Calculated properties

[PBEsol] Ga₂Pt₄YCa [P-6m2, No. 187]: lowest optical-branch frequency at the BZ center (negative for an imaginary mode) = 58.34 cm⁻¹, ρ_ph(300 K) in the ab plane = 19.48 micro-ohm cm, c-axis electron-phonon resistivity at 300 K = 32.47 micro-ohm cm, electron-phonon mass enhancement parameter λ = 0.404, 300 K electron mean free path = 6.672 nm
[PBEsol] Y₄AsS₃ [I4/mmm, No. 139]: lowest optical-branch frequency at the BZ center (negative for an imaginary mode) = 95.67 cm⁻¹, ρ_ph(300 K) in the ab plane = 19.11 micro-ohm cm, c-axis electron-phonon resistivity at 300 K = 20.74 micro-ohm cm, electron-phonon mass enhancement parameter λ = 0.437, 300 K electron mean free path = 6.651 nm
[PET-OMat-S (machine-learned potential)] Fe6Al3VSi2 [Cmmm], +1.6% uniaxial strain along [001]: lowest optical-branch frequency at the BZ center (negative for an imaginary mode) = 184.2 cm⁻¹
[PET-OMat-S+D3(BJ) (machine-learned potential)] C₆H₁₄O₅ [C2, No. 5], at 4.5 GPa: lowest optical-branch frequency at the BZ center (negative for an imaginary mode) = 118.7 cm⁻¹
[PBEsol] SnIn₂Ag₂ [P4/mbm, No. 127]: lowest optical-branch frequency at the BZ center (negative for an imaginary mode) = 29.99 cm⁻¹
[r2SCAN] Pb5C4Ge [I-4m2], +1% biaxial strain in the (001) plane, other dimensions held: lowest optical-branch frequency at the BZ center (negative for an imaginary mode) = 31.98 cm⁻¹
[PBEsol] ScMg₄Sr [F-43m, No. 216], +2.4% uniaxial strain along [110], other dimensions held: lowest optical-branch frequency at the BZ center (negative for an imaginary mode) = 100.9 cm⁻¹
[GFN1-xTB (tight binding)] Pb₄SSe₂Te [P4/mmm, No. 123], -1% biaxial strain in the (001) plane: lowest optical-branch frequency at the BZ center (negative for an imaginary mode) = -115.0 cm⁻¹
[r2SCAN] HfZrV2Ge2 [I4mm]: lowest optical-branch frequency at the BZ center (negative for an imaginary mode) = 115.7 cm⁻¹
[HSE06] GeCu2O4 [Fddd]: lowest optical-branch frequency at the BZ center (negative for an imaginary mode) = 117.0 cm⁻¹
[PBEsol] B₅P₃Sb₂ [R3m, No. 160], +1% biaxial strain in the (0001) plane: lowest optical-branch frequency at the BZ center (negative for an imaginary mode) = 79.47 cm⁻¹
[EAM (force field)] Ag₃Pt [C2/m, No. 12]: lowest optical-branch frequency at the BZ center (negative for an imaginary mode) = 71.37 cm⁻¹
[PET-MAD-S 1.6+D3(BJ) (machine-learned potential)] SnMgF₆ [Fm-3m, No. 225]: lowest optical-branch frequency at the BZ center (negative for an imaginary mode) = -62.48 cm⁻¹
[MACE-MPA-0 (machine-learned potential)] BaCaSnBiO6 [F-43m]: lowest optical-branch frequency at the BZ center (negative for an imaginary mode) = -204.2 cm⁻¹
[MACE-MPA-0 (machine-learned potential)] ZnBa₂SeO₆ [Fm-3m, No. 225]: lowest optical-branch frequency at the BZ center (negative for an imaginary mode) = 102.5 cm⁻¹
[EAM (force field)] TaFePtPd [I-4m2], -1% biaxial strain in the (001) plane (remark: doubtful: it relaxed to a cell whose proportions differ from the given one's by over 8%): lowest optical-branch frequency at the BZ center (negative for an imaginary mode) = 119.7 cm⁻¹